Calculated properties

tetragonal SrSnO3 (I4/mcm) by r²SCAN with the gap of HSE06, with independent particles => largest principal refractive index at 450 nm 1.99